Simulation summary

At the r²SCAN level, La8Si5Bi (I-4) shows a density of electronic states at εF of 0.62 per eV per atom.
At the r²SCAN level, Sc4Cu3Al (P4/mmm) shows a density of electronic states at εF of 0.59 per eV per atom.
At the r²SCAN level, SrMgCuZn2 (Imm2) shows a density of electronic states at εF of 0.54 per eV per atom.
According to r²SCAN, Zr2TiRh2In3 (Amm2) has a density of electronic states at εF of 0.40 per eV per atom.
According to r²SCAN, ordered Ta0.25Nb0.75Mn (P4/mmm) has a density of electronic states at εF of 0.29 per eV per atom.
According to r²SCAN, PtBe12 (I4/mmm) has a density of electronic states at εF of 0.13 per eV per atom.
At the r²SCAN level, FeNi4 (I4/m) shows a density of electronic states at εF of 1.01 per eV per atom.
At the r²SCAN level, Sc4C2S (Cmcm) shows a density of electronic states at εF of 0.36 per eV per atom.
According to r²SCAN, BaNiCuSi (P-3m1) has a density of electronic states at εF of 0.39 per eV per atom.
At the r²SCAN level, ZrRuAl (Pnma) shows a density of electronic states at εF of 0.56 per eV per atom.
According to r²SCAN, Yb3Ni13B2 (P6/mmm) has a density of electronic states at εF of 1.25 per eV per atom.
According to r²SCAN, NbCd3 (Pm-3m) has a density of electronic states at εF of 0.40 per eV per atom.